DFT results

formula; symmetry; method; net moment [μB/formula unit]
BaHgS2; Pmc21, No. 26; DFT-r2SCAN; 0.00